Mg2O7V2 [C2/m] by HSE → electronic contribution to the dielectric constant 3.81, optical refractive index 1.95, birefringence δ 0.187, sub-bandgap reflectance 0.104, clamped-ion polarisability 15.3 Å³ per formula unit
CdI2-type I2Mn by r2SCAN+U+rVV10 and HSE06 → electronic contribution to the dielectric constant 4.52, ionic contribution to the dielectric constant 3.86, optical refractive index 2.13, birefringence δ 0.185, sub-bandgap reflectance 0.130, clamped-ion polarisability 13.1 Å³ per formula unit
CaNiCuGe2 [I-4m2] by r²SCAN → bulk modulus K 94 GPa
pyrochlore Eu2O7Ru2 by r²SCAN → B/G 2.12, longitudinal sound velocity 6.25 km/s, vt 3.37 km/s, mean acoustic wave velocity 3.76 km/s, ΘD 483 K, minimum lattice thermal conductivity 1.3 W/m·K